Computed values

| compound | space group | method | total spin moment [μB per formula unit] |
|---|---|---|---|
| Cu4FeAl3O8 | P-3m1 | r²SCAN+U | 0.00 |